DFT results

With Boltzmann equation in r2SCAN, with Te's mass set to 50, we obtain for La3GaTe2 (space group C2/m) (temperature: 300, mass of: Te, mass: 50.0) a mean relative phonon linewidth at 300 K (BTE, r2SCAN, one element's mass changed) of 0.85 %, a wave-like tunneling fraction of the lattice thermal conductivity at 300 K from the Boltzmann transport equation in r2SCAN with the mass of one element altered of 1.90 %, a r2SCAN BTE 4ph share of heat-carrying phonon scattering at T = 300 K with mass substitution on one element of 8.8 % and a phonon MFP at 50% κL accumulation at 300 K from the r2SCAN BTE with the atomic mass of one element modified of 57.8 nm.